DFT results

DFT-r2SCAN gives Hf8Al2Bi2N5 (P-3m1, No. 164) a formation energy of -1.21 eV per atom.
DFT-r2SCAN gives Sr3Mg8Zn (R3m, No. 160) a formation energy of 0.00 eV per atom.
DFT-r2SCAN predicts that SrPbCdO2Br2 (Cm) has a formation energy of -1.79 eV per atom.
DFT-r2SCAN gives ScMgRuPt (F-43m, No. 216) a formation energy of -0.73 eV per atom.
DFT-r2SCAN gives MgHfF6 (Fm-3m, No. 225) a formation energy of -4.00 eV per atom.
r²SCAN+U gives manganous phosphate (Mn3(PO4)2) (P2_1/c, No. 14) a formation energy of -2.43 eV per atom. Measurements on Mn3(PO4)2 (amorphous) find a formation enthalpy of -3076.5 kJ/mol, or -2.4527 eV/atom (298 K).
DFT-r2SCAN predicts that Mg3Pd2Zn4 (C2/m, No. 12) has a formation energy of -0.40 eV per atom.
DFT-HSE06 predicts that Au4In2Sn3BiSb2 (I-42m, No. 121) has a formation energy of -0.06 eV per atom.
DFT-r2SCAN gives NbMoCr4 (F-43m) a formation energy of 0.24 eV per atom.
r²SCAN+rVV10 predicts that C4H10N8O6 (P-1, No. 2) has a formation energy of -0.39 eV per atom.
DFT-r2SCAN gives Li2CaRhF8 (Cmmm, No. 65) a formation energy of -2.80 eV per atom.
RPA@r²SCAN gives MgRh3B (Pm-3m, No. 221) a formation energy of -0.37 eV per atom.